First-principles data

We ran HSE06+D3 on BaSiOTeSe (Pna21) and found that its magnetic moment per formula unit is 0.00 μB. When FePtP6 (P2/c, No. 13) is calculated with r²SCAN, the total magnetic moment is 0.00 μB per formula unit. We ran HSE on ZnBe4S5 (R3m) and found that its net magnetic moment is 0.00 μB per formula unit. When YCo2Cu (R-3m, No. 166) is calculated with GGA-PBEsol, the net moment per formula unit is 2.01 μB. When Li2CoVO4 (Pc, No. 7) is calculated with r2SCAN+rVV10, the magnetic moment per formula unit is 2.0 μB. When Li4P2S6 (P-31m) is calculated with HSE, the magnetic moment per formula unit is 0.00 μB. We ran r²SCAN on Zr11N12 (P-3m1) and found that its magnetic moment per formula unit is 0.00 μB. We ran r2SCAN+rVV10 on Ge4AsTe5 (C2/m) and found that its net magnetic moment is 0.00 μB per formula unit.